First-principles data

| compound | space group | method | result |
|---|---|---|---|
| Mn<sub>2</sub>Fe<sub>6</sub>N<sub>9</sub>H | R3m, #160 | r²SCAN | unit cell volume (hexagonal axes) 550.8 Å³; number of atoms in the cell 54 |
| Ni<sub>2</sub>CoPd | P-6m2, #187 | PBE | unit cell volume (4 atoms) 48.83 Å³ |
| InGa<sub>6</sub>P<sub>4</sub>Sb<sub>3</sub> | Cm, #8 | WC | unit cell volume (28 atoms) 681.4 Å³ |
| γ-Nb<sub>4</sub>N<sub>3</sub> | - | PET-OMat-S (machine-learned potential) | unit cell volume 170.9 Å³; number of formula units Z 2 |
| Sr3Hg3Sb4 | I-43d | r2SCANh | unit cell volume (Z = 4) 1185 Å³ |
| AlN | Pa-3, #205 | LDA | unit cell volume 157.0 Å³; number of atoms in the cell 16; volume per atom 9.810 Å³ |
| Ca<sub>4</sub>HgO<sub>5</sub> | I4/m, #87 | HSE06 | unit cell volume 277.1 Å³; number of formula units Z 2; volume per atom 13.85 Å³ |
| MgHfN<sub>2</sub> | R-3m, #166 | LDA | unit cell volume (hexagonal axes, Z = 3) 130.7 Å³ |
| Ca<sub>3</sub>MgS<sub>4</sub> | Pm-3m, #221 | PET-MAD-S 1.6 (machine-learned potential) | unit cell volume 175.7 Å³; number of atoms in the cell 8 |
| CdZrO<sub>3</sub> | R3c, #161 | LDA | unit cell volume (hexagonal axes, Z = 6) 376.6 Å³; volume per atom 12.55 Å³ |
| Cd₄SSeTe₂ | #25 | LDA | unit cell volume 236.5 Å³; number of formula units Z 1 |
| NiCuAl<sub>2</sub> | Imm2, #44 | PBEsol | unit cell volume (Z = 2) 101.1 Å³ |
| Gd2CSe | P63mc | PBE | unit cell volume 167.6 Å³; number of formula units Z 2; volume per atom 20.95 Å³ |
| RuAuZnSn | F-43m, #216 | HSEsol | unit cell volume (16 atoms) 253.1 Å³; volume per atom 15.82 Å³ |
| LuOF | Pnma, #62 | HSE06 | unit cell volume (Z = 4) 142.4 Å³ |
| LiMnFeO<sub>3</sub> | Cm, #8 | r2SCAN+U | unit cell volume (24 atoms) 282.5 Å³; volume per atom 11.77 Å³ |
| TlH2PO3Se | Cm | r²SCAN | unit cell volume (16 atoms) 252.5 Å³ |
| PtPdCuGa | P4mm, #99 | HSEsol | unit cell volume (4 atoms) 54.24 Å³ |
| PbSi<sub>4</sub>GeC<sub>4</sub> | Cm, #8 | PBEsol | unit cell volume 267.4 Å³; number of atoms in the cell 20 |
| MgHf<sub>2</sub>Pd<sub>3</sub> | P4/mmm, #123 | r²SCAN | unit cell volume 105.8 Å³; number of formula units Z 1; volume per atom 17.63 Å³ |
| GaAlAsSb | P3m1 | LDA | unit cell volume 100.2 Å³; number of atoms in the cell 4 |
| Zr2InB | R-3m | MACE-MPA-0 (machine-learned potential) | unit cell volume (hexagonal axes, 12 atoms) 234.5 Å³ |
| Sc<sub>3</sub>Ir<sub>3</sub>Co<sub>3</sub>Al<sub>2</sub>In | Imm2, #44 | HSE12s | unit cell volume 348.4 Å³; number of formula units Z 2 |
| Ti<sub>2</sub>Si<sub>3</sub>C<sub>5</sub> | P3m1, #156 | r²SCAN | unit cell volume 114.1 Å³; number of atoms in the cell 10 |